First-principles data

TiRuIrGa in #216 by DFT (LDA) -> cell volume 216.5 Å³, number of formula units Z 4
ZnScGaO4 in #160 by DFT-HSE06 -> cell volume (hexagonal axes, Z = 3) 236.9 Å³
KV5Se8 in #8 by DFT-r2SCAN -> cell volume (28 atoms) 598.1 Å³
NiCuZnAl in F-43m by DFT-r2SCAN -> cell volume (16 atoms) 194.0 Å³
Sc2O3 in P-3m1 by MACE-MPA-0 (machine-learned potential) -> cell volume (5 atoms) 56.28 Å³
β-FeB in #62 by PBE+D3 -> cell volume (8 atoms) 62.08 Å³
Sn3Ge5 in #8 by RPBE -> cell volume (16 atoms) 483.8 Å³
Hg2Zn2Se2TeS in #156 by DFT-PBEsol -> cell volume 207.4 Å³, number of formula units Z 1
Hf4Ni4Ga2SbAs in #5 by DFT-r2SCAN -> cell volume 819.4 Å³, number of atoms in the cell 48
Mn2B3 in P63/mmc by DFT-HSE06 -> cell volume (Z = 2) 77.04 Å³
Ag3Au3Zn2 in #63 by DFT-r2SCAN -> cell volume 559.0 Å³, number of formula units Z 4, volume per atom 17.47 Å³
Sr3CoIrO6 in #167 by DFT-r2SCAN -> cell volume (hexagonal axes, Z = 6) 885.1 Å³
MgNiGa in I4mm by DFT-PBEsol -> cell volume (6 atoms) 86.18 Å³
L21-TiNi2Al by DFT-r2SCAN -> cell volume (16 atoms) 199.9 Å³
Co3GeSi2 in #19 by DFT-r2SCAN -> cell volume 264.0 Å³, number of atoms in the cell 24
SmCrGeO5 in #55 by r2SCAN+U -> cell volume 363.8 Å³, number of formula units Z 4
RbY(SO4)2 in P-3 by DFT-r2SCAN -> cell volume 197.8 Å³, number of atoms in the cell 12, volume per atom 16.48 Å³
face-centered cubic Co by DFT-PBEsol -> cell volume 41.88 Å³, number of atoms in the cell 4
CdInBiTe in #160 by DFT-r2SCAN -> cell volume (hexagonal axes) 444.0 Å³, number of atoms in the cell 12
Ti2Co in #139 by DFT-HSE06 -> cell volume (6 atoms) 88.76 Å³, volume per atom 14.79 Å³
MgZn2BeTe4 in #121 by r2SCAN+rVV10 -> cell volume 444.3 Å³, number of formula units Z 2
MgAlGaHfO6 in R3 by r2SCAN-L -> cell volume (hexagonal axes, Z = 3) 304.1 Å³
SnSi2CGe2 in #44 by PET-OMAD-S (machine-learned potential) -> cell volume (12 atoms) 227.3 Å³, volume per atom 18.94 Å³
Pb15SnO16 in #8 by HSE06+D3 -> cell volume 1176 Å³, number of formula units Z 2